full-Heusler LuCo2Sn(110) surface
functional: DFT (r2SCAN)
remark: on (110), with the saddle 0.19 eV below the gas
r2SCAN E_act for surface dissociation of NH3 (gas-phase initial state): 0.00 eV